First-principles data

With DFT (LDA), we obtain for rhombohedral silver tantalum niobium oxide Ag2TaNbO6 (No. 148) a conventional cell volume (hexagonal axes) of 349.1 Å³, a number of formula units Z of 3 and a volume per atom of 11.64 Å³.
With PET-OMat-S+D3(BJ) (machine-learned potential), we obtain for defect chalcopyrite zinc aluminum selenide a conventional cell volume (14 atoms) of 329.9 Å³.
With SevenNet-0+D3(BJ) (machine-learned potential), we obtain for tetragonal ScSF (No. 129) a conventional cell volume (6 atoms) of 82.74 Å³ and a volume per atom of 13.79 Å³.
With r²SCAN+U+rVV10, we obtain for triclinic CuPO3F (copper monofluorophosphate) (No. 2) a conventional cell volume of 464.0 Å³ and a number of formula units Z of 6.
With PET-OMAD-S (machine-learned potential), we obtain for tetragonal calcium palladium arsenide CaPd2As2 (No. 139) a conventional cell volume of 186.1 Å³ and a number of formula units Z of 2.
With DFT-PBEsol, we obtain for tetragonal Li2ZnGeTe4 (No. 82) a conventional cell volume of 466.2 Å³ and a number of formula units Z of 2.
Calculations on tetragonal Ga2SbSe4 (No. 126) with r²SCAN+rVV10 yield a conventional cell volume (28 atoms) of 736.1 Å³ and a volume per atom of 26.29 Å³.
With DFT-PBEsol, we obtain for monoclinic RuCoGeSi (No. 4) a conventional cell volume (8 atoms) of 100.4 Å³.
With GAM, we obtain for trigonal Ni7Au2 intermetallic (No. 162) a conventional cell volume of 116.8 Å³, a number of formula units Z of 1 and a volume per atom of 12.98 Å³.
With MS0, we obtain for orthorhombic strontium cadmium phosphide Sr2CdP2 (No. 36) a conventional cell volume (Z = 4) of 546.1 Å³.
Calculations on L12 MgAg3 (No. 221) with EAM (force field) yield a conventional cell volume of 72.68 Å³ and a number of formula units Z of 1.
With PBE+D3, we obtain for rhombohedral Bi2Se3 (R-3m) a conventional cell volume (hexagonal axes, 15 atoms) of 434.8 Å³ and a volume per atom of 28.99 Å³.
With DFT-r2SCAN, we obtain for MoPt2-type WPt2 a conventional cell volume of 91.02 Å³ and a number of formula units Z of 2.
Calculations on ye'elimite (calcium sulfoaluminate) (No. 217) with DFT-r2SCAN yield a conventional cell volume (54 atoms) of 749.5 Å³.
With DFT-PBEsol, we obtain for monoclinic SrRu2S4O2 (No. 5) a conventional cell volume of 327.0 Å³ and a number of atoms in the cell of 18.
Calculations on orthorhombic platinum copper phosphide Pt2Cu2P (No. 37) with DFT-r2SCAN yield a conventional cell volume of 276.2 Å³ and a number of atoms in the cell of 20.
Calculations on Cr2B3 (Cmcm) with DFT-PBE yield a conventional cell volume (20 atoms) of 156.8 Å³.
With DFT-PBEsol, we obtain for trigonal Cu2GeS3 (copper germanium sulfide) (No. 157) a conventional cell volume of 217.6 Å³ and a number of formula units Z of 2.
Calculations on monoclinic potassium silver magnesium sulfide KAgMgS2 (No. 13) with DFT (LDA) (remark: doubtful: it relaxed to a cell whose proportions differ from the given one's by over 8%) yield a conventional cell volume (10 atoms) of 234.5 Å³ and a volume per atom of 23.45 Å³.
Calculations on triclinic Hf2SnS5Te (No. 1) with rVV10 yield a conventional cell volume (Z = 1) of 228.0 Å³.
Calculations on orthorhombic Mg2Pd3Pt intermetallic (No. 65) with DFT-r2SCAN yield a conventional cell volume (Z = 2) of 185.0 Å³.
With DFT-r2SCAN, we obtain for orthorhombic Pd6PH2 (No. 63) a conventional cell volume (36 atoms) of 436.7 Å³ and a volume per atom of 12.13 Å³.
Calculations on trigonal LaYO3 (lanthanum yttrium oxide) (No. 164) with PET-OMat-S (machine-learned potential) yield a conventional cell volume of 151.9 Å³ and a number of formula units Z of 2.
With DFT (LDA), we obtain for trigonal SbBN2 (No. 164) a conventional cell volume (8 atoms) of 106.3 Å³.
With DFT (LDA), we obtain for orthorhombic CdZn3S2Se2 (No. 25) a conventional cell volume of 170.1 Å³ and a number of atoms in the cell of 8.
Calculations on monoclinic Cu3AuZn intermetallic (No. 15) with DFT-PBEsol yield a conventional cell volume (20 atoms) of 258.9 Å³ and a volume per atom of 12.95 Å³.
Calculations on monoclinic rubidium palladium bromide RbPd2Br5 (No. 15) with r²SCAN+rVV10 yield a conventional cell volume of 924.8 Å³, a number of formula units Z of 4 and a volume per atom of 28.90 Å³.
Calculations on triclinic rhodium molybdenum telluride RhMo2Te4 (No. 1) with HSE06+D3 yield a conventional cell volume of 323.5 Å³, a number of atoms in the cell of 14 and a volume per atom of 23.11 Å³.
Calculations on rhombohedral strontium rhodium niobium oxide Sr2RhNbO6 (No. 148) with DFT-r2SCAN yield a conventional cell volume (hexagonal axes, Z = 3) of 375.0 Å³ and a volume per atom of 12.50 Å³.
Calculations on monoclinic zirconium molybdenum nitride ZrMo5N6 (No. 12) with DFT-PBEsol yield a conventional cell volume of 243.5 Å³ and a number of formula units Z of 2.
Calculations on ZB indium phosphide with PET-OMAD-S (machine-learned potential) yield a conventional cell volume of 203.4 Å³ and a number of atoms in the cell of 8.
With DFT-HSE06, we obtain for triclinic Mg2AgGaTe3Se (No. 1) a conventional cell volume of 244.1 Å³, a number of atoms in the cell of 8 and a volume per atom of 30.51 Å³.